Ca$_4$SiGe (#123) by DFT (PBEsol) → unit cell volume 179.9 Å³, number of formula units Z 1
Pt$_8$SeS$_7$ (#1) by DFT (PBEsol) → unit cell volume 274.0 Å³, number of atoms in the cell 16